{"formula": "α-quartz silica", "case": "Li_i-N_O pair", "xc": "HSE06", "remark": "shallow levels aren't counted", "max. stable charge state [e]": 1}